Calculated properties

compound & symmetry & method & result \\
\hline
TiAuIn2 & P4/mmm & vdW-DF-cx & conventional cell volume 75.31 Å³; number of atoms in the cell 4 \\
K2NiSb2 & Cmcm & DFT-PBE & cell volume V (Z = 4) 643.6 Å³; volume per atom 32.18 Å³ \\
MnRhCoSi & F-43m & PET-OMat-S (machine-learned potential) & volume of the conventional unit cell (Z = 4) 198.1 Å³ \\
villiaumite (NaF) & - & DFT-PBE & cell volume 103.5 Å³; number of formula units Z 4 \\
Ti5Rh4Pt & P4/mmm & r2SCAN+rVV10 & conventional cell volume 147.4 Å³; number of formula units Z 1 \\
Fe2O3 & C2/m & r2SCAN+U+rVV10 & unit cell volume 868.0 Å³; number of formula units Z 16 \\
AuCu7O4 & P2/m & DFT-r2SCAN & unit cell volume 161.2 Å³; number of formula units Z 1; volume per atom 13.43 Å³ \\
ZrVFe2Ir2Ga2 & P-4m2 & DFT-PBEsol & volume of the unit cell (8 atoms) 109.4 Å³; volume per atom 13.68 Å³ \\
TeO2 & Pmc21 & HSE06+D3 & cell volume V 187.0 Å³; number of formula units Z 4 \\
BiGeTe3 & R-3 & r2SCAN+D4 & unit cell volume (hexagonal axes) 1033 Å³; number of formula units Z 6 \\
Cu2HgSiTe3S & Cm & r2SCAN+rVV10 & unit cell volume 403.8 Å³; number of formula units Z 2; volume per atom 25.24 Å³ \\
Zn3SiO5 & P4/nmm & DFT-PBE & conventional cell volume (18 atoms) 198.0 Å³ \\
ScInO3 & Cm & DFT-PBE & unit cell volume 262.2 Å³; number of atoms in the cell 20 \\
Mg2ZnCoF8 & P-1 & DFT-r2SCAN & unit-cell volume 133.8 Å³; number of formula units Z 1 \\
Sb4S3Te3 & Cm & PET-OMat-S+D3(BJ) (machine-learned potential) & conventional cell volume (20 atoms) 554.9 Å³ \\
HfTiCSi & Pm & PET-OMAD-S (machine-learned potential) & unit-cell volume (Z = 2) 110.6 Å³ \\